orthorhombic inverse perovskite Ca3SiO (space group Pnma), V_O defect / r2SCAN with HSE06 band edges (remark: further charges may be stable) / (0/+1) thermodynamic transition level above the valence band edge 0.13 eV / donor ionization energy (0/+1) 0.49 eV
Tl3VS4 (space group I-43m) / r²SCAN (remark: signs depend on the cell's orientation) / NLO coefficient d14 17.6 pm/V
Ca4Bi2O9 (space group P-3c1) / r²SCAN / (s11 + s12) at T = 0 K 4.38 1/TPa / compliance coefficient S13 (0 K) -1.88 1/TPa / compliance coefficient S33 (0 K) 8.23 1/TPa
La3V2O7 (space group I4/mmm) / r²SCAN (remark: not the ground state; doubtful: differences from other cells or methods may come from unequal k-meshes, smearings or other settings) / maximum spin magnetic moment on a single atom 1.743 Bohr magnetons
NbS3-I, holes / HSE06+SOC / maximum power factor divided by relaxation time at 300 K 15 ×10¹⁰ W/(m K² s) / maximum power factor divided by relaxation time at 600 K 22 ×10¹⁰ W/(m K² s) / maximum power factor divided by relaxation time at 900 K 25 ×10¹⁰ W/(m K² s)
CuCo2O4 (space group I41/amd) / r2SCAN+U / incompressibility 210 GPa
2-MnP4 (space group P-1), C on P's site, site 2i at 0.4 0.3 0.96, in the growth that favours it most / r2SCAN with HSE06 band edges / formation energy at the VBM for charge state 0 2.69 eV / formation energy at the VBM for charge state -1 2.73 eV
Y4CrGa12 (space group Im-3m) / r²SCAN / net spin moment 0.00 μ_B/atom